Compound & Space group & System & Theory & Result \\
\hline
orthorhombic Y$_{2}$IrPtSi$_{4}$ (yttrium iridium platinum silicide) & Amm2, no. 38 & - & DFT (r2SCAN) & imaginary dielectric function ε$_2$ (interband only) at 0.5 eV 46; imaginary dielectric function ε$_2$ (interband only) at 0.75 eV 38; imaginary dielectric function ε$_2$ (interband only) at 1 eV 28; imaginary dielectric function ε$_2$ (interband only) at 1.25 eV 20; imaginary dielectric function ε$_2$ (interband only) at 1.5 eV 18; imaginary dielectric function ε$_2$ (interband only) at 2 eV 13 \\
BeIr$_2$Fe & Fm$\bar{3}$m & - & DFT (r2SCAN) & cell volume per atom 12.3 Å³/atom \\
Al4B6O15 & R3 & - & DFT (r2SCAN) & orientationally averaged coefficient of linear thermal expansion α$_L$ at 300 K from fully quasiharmonic r²SCAN calculations 4.1 10⁻⁶/K; absolute ratio of negative- to positive-Grüneisen mode contributions to thermal expansion at 300 K, calculated with r²SCAN 2 % \\
L12 Ni$_3$Ge & - & (211) facet & DFT (r2SCAN) & surface formation energy 2.12 J/m^2 \\